Simulation summary

## LaZn11Ge in C2/m
r²SCAN results
quadrupole coupling size (Ge): 29.9 MHz
highest NQR line (Ge): 4.96 MHz

## F6 In2 Mn1 Zn1 in Fm-3m
r²SCAN+U results
quadrupole coupling size (Mn): 0.089 MHz
highest NQR line (Mn): 0.027 MHz
field gradient Vzz (In): 0.00 ×10²¹ V/m²
field gradient Vzz (F): 7.33 ×10²¹ V/m²
field gradient's asymmetry (F): 0.00

## TaCr2B6 in P6/mmm
r²SCAN results
quadrupole coupling size (Cr): 5.74 MHz
highest NQR line (Cr): 2.87 MHz
field gradient Vzz (B): -0.53 ×10²¹ V/m²
field gradient's asymmetry (B): 0.59
quadrupole coupling size (B): 0.519 MHz
highest NQR line (B): 0.274 MHz

## Mo1 Ni2 Pd6 in C2/m
r²SCAN results
quadrupole coupling size (Ni): 12.8 MHz
highest NQR line (Ni): 6.53 MHz

## Gd1 K1 Na1 Nb1 O5 in P4/nmm
r²SCAN results
quadrupole coupling size (Na): 1.90 MHz
highest NQR line (Na): 0.952 MHz
field gradient Vzz (Gd): 3.68 ×10²¹ V/m²
field gradient's asymmetry (Gd): 0.00
quadrupole coupling size (Gd): 113 MHz
highest NQR line (Gd): 56.6 MHz

## Al1 Pd8 V2 in C2/m
r²SCAN results
quadrupole coupling size (Al): 3.66 MHz
highest NQR line (Al): 1.09 MHz

## Mg2 Sc1 Zr1 in P4mm
r²SCAN results
quadrupole coupling size (Zr): 17.2 MHz
highest NQR line (Zr): 5.15 MHz

## Ni2 Sr2 Zn3 in C2/m
r²SCAN results
quadrupole coupling size (Ni): 16.8 MHz
highest NQR line (Ni): 9.03 MHz